Simulation summary

Formula  Symmetry  Functional  Result
BOF  No. 80  r2SCAN0  computed least direct gap 9.36 eV; density 1.74 g/cm³
MnCr$_3$O$_6$  No. 73  r2SCAN  magnetic moment 0.70 μB/atom